{"formula": "KBC", "sg": "P-6m2", "xc": "r2SCAN", "elastic constant C33 [GPa]": 266.7, "elastic constant C44 [GPa]": 50.55, "Poisson's ratio (Hill average)": 0.182, "longitudinal speed of sound in a polycrystal [km/s]": 9.423, "transverse speed of sound in a polycrystal [km/s]": 5.872, "elastic Debye temperature [K]": 854.2}